crystal	symmetry	theory	volume of the unit cell (hexagonal axes) [Å³]	number of atoms in the cell
MgCu4S4Se	R3m	PBEsol	554.4	30